First-principles data

Ba₅As₂O₂ in Ima2 by r²SCAN+rVV10 → nearest-neighbour Ba–O distance 2.50 Å, nearest-neighbour Ba–As distance 3.24 Å
Dy₃AgGeS₇ in P6₃ by DFT (r2SCAN) → nearest-neighbour Ge–S distance 2.19 Å, nearest-neighbour Ag–S distance 2.42 Å, nearest-neighbour Dy–S distance 2.77 Å
BaSr(SO4)2 in P-3m1 by DFT (r2SCAN) → nearest-neighbour S–O distance 1.47 Å, nearest-neighbour Sr–O distance 2.47 Å, nearest-neighbour Ba–O distance 2.84 Å
YInSe₃ in P3m1 by r²SCAN+rVV10 → nearest-neighbour In–Se distance 2.54 Å, nearest-neighbour Y–Se distance 2.78 Å
(CH₃NH₃)₂KRuBr₆ in P3̄m1 by r²SCAN+rVV10 → nearest-neighbour N–H distance 1.03 Å, nearest-neighbour C–H distance 1.09 Å, nearest-neighbour Ru–Br distance 2.53 Å, nearest-neighbour K–Br distance 3.16 Å
V₆RuRh₅ in P2/m by DFT (r2SCAN) → shortest V–V bond length 2.50 Å, nearest-neighbour V–Ru distance 2.55 Å, nearest-neighbour V–Rh distance 2.56 Å
Ca₂LaBiO₆ in P2₁/c by DFT (r2SCAN) → nearest-neighbour Bi–O distance 2.09 Å, nearest-neighbour La–O distance 2.32 Å, nearest-neighbour Ca–O distance 2.33 Å
Ba2Ni2Ga in C2/c by DFT (r2SCAN) → shortest Ni–Ni bond length 2.41 Å, nearest-neighbour Ni–Ga distance 2.42 Å, nearest-neighbour Ba–Ni distance 3.22 Å
AcMn2SnO6 in P1 by r²SCAN+U → nearest-neighbour Mn–O distance 1.90 Å, nearest-neighbour Sn–O distance 2.03 Å, nearest-neighbour Ac–O distance 2.43 Å
La₆Mg₂CoIr in I4/m by DFT (r2SCAN) → nearest-neighbour La–Co distance 2.61 Å, nearest-neighbour La–Ir distance 2.83 Å, nearest-neighbour La–Mg distance 3.67 Å
CoPtSi in F4̄3m by DFT (r2SCAN) → nearest-neighbour Co–Si distance 2.38 Å, nearest-neighbour Pt–Si distance 2.38 Å
ScRhCuIn in F4̄3m by DFT (r2SCAN) → nearest-neighbour Rh–In distance 2.77 Å, nearest-neighbour Sc–Cu distance 2.77 Å, nearest-neighbour Sc–Rh distance 2.77 Å
Rb₄LaY₃Te₈ in R3̄m by r²SCAN+rVV10 → nearest-neighbour Y–Te distance 3.11 Å, nearest-neighbour La–Te distance 3.21 Å, nearest-neighbour Rb–Te distance 3.56 Å
V2Rh6Ir in C2/m by DFT (r2SCAN) → nearest-neighbour V–Rh distance 2.58 Å, shortest Rh–Rh bond length 2.60 Å, nearest-neighbour V–Ir distance 2.64 Å
BaCa2F8 in C2/m by DFT (r2SCAN) → shortest F–F bond length 1.48 Å, nearest-neighbour Ca–F distance 2.18 Å, nearest-neighbour Ba–F distance 2.69 Å
Ra₅CmO₆ in C2/m by DFT (r2SCAN) → shortest Cm–O bond length 2.42 Å, nearest-neighbour Ra–O distance 2.75 Å
BaCa₂MoN₄ in Pbca by DFT (r2SCAN) → nearest-neighbour Mo–N distance 1.85 Å, nearest-neighbour Ca–N distance 2.35 Å, nearest-neighbour Ba–N distance 2.71 Å
Cu2HfSeS2 in C2/m by DFT (r2SCAN) → nearest-neighbour Cu–S distance 2.25 Å, nearest-neighbour Cu–Se distance 2.36 Å, nearest-neighbour Hf–S distance 2.50 Å
TiIrPdGa in I-4m2 by DFT (r2SCAN) → nearest-neighbour Ir–Ga distance 2.70 Å, nearest-neighbour Ti–Ir distance 2.70 Å, nearest-neighbour Ti–Pd distance 2.70 Å
ZnInAlSe₄ in I4̄ by r²SCAN+rVV10 → nearest-neighbour Al–Se distance 2.40 Å, nearest-neighbour Zn–Se distance 2.47 Å, nearest-neighbour In–Se distance 2.59 Å
BaScCo₄P₄ in P4/mmm by DFT (r2SCAN) → nearest-neighbour Co–P distance 2.18 Å, nearest-neighbour Sc–P distance 2.90 Å, nearest-neighbour Ba–P distance 3.31 Å
Rb₂TcBrCl₅ in I4mm by r²SCAN+rVV10 → nearest-neighbour Tc–Cl distance 2.36 Å, nearest-neighbour Tc–Br distance 2.51 Å, nearest-neighbour Rb–Cl distance 3.52 Å
Y₃W₂N₆ in I4/mmm by DFT (r2SCAN) → nearest-neighbour W–N distance 1.97 Å, nearest-neighbour Y–N distance 2.21 Å
Ca₈InGa₂ in Immm by DFT (r2SCAN) → nearest-neighbour Ca–Ga distance 3.19 Å, shortest Ca–Ca bond length 3.25 Å, nearest-neighbour Ca–In distance 3.45 Å
KEuMo2O8 in P-1 by DFT (r2SCAN) → nearest-neighbour Mo–O distance 1.72 Å, nearest-neighbour Eu–O distance 2.34 Å, nearest-neighbour K–O distance 2.64 Å
ordered Ba₀.₇₅Sr₀.₂₅Te in Cmmm by r²SCAN+rVV10 → nearest-neighbour Sr–Te distance 3.41 Å, nearest-neighbour Ba–Te distance 3.47 Å
DyCu₃Ga₂ in P6/mmm by DFT (r2SCAN) → nearest-neighbour Cu–Ga distance 2.48 Å, nearest-neighbour Dy–Ga distance 3.03 Å
CaInF₅ in C2/c by DFT (r2SCAN) → nearest-neighbour In–F distance 2.03 Å, nearest-neighbour Ca–F distance 2.20 Å
K2AgPuCl8 in P-1 by r²SCAN+U → nearest-neighbour Ag–Cl distance 2.39 Å, nearest-neighbour Pu–Cl distance 2.57 Å, nearest-neighbour K–Cl distance 3.05 Å
Ba4MnPu3O12 in Fmm2 by DFT (r2SCAN) → nearest-neighbour Mn–O distance 1.99 Å, nearest-neighbour Pu–O distance 2.05 Å, nearest-neighbour Ba–O distance 3.00 Å
Ce₂Rh₁₅Si₇ in Pm3̄m by DFT (r2SCAN) → nearest-neighbour Rh–Si distance 2.33 Å, nearest-neighbour Ce–Rh distance 2.41 Å
C₂₀H₂₀S₄Sn in I4̄ by r²SCAN+rVV10 → nearest-neighbour C–H distance 1.08 Å, shortest C–C bond length 1.37 Å, nearest-neighbour C–S distance 1.71 Å, nearest-neighbour Sn–C distance 2.13 Å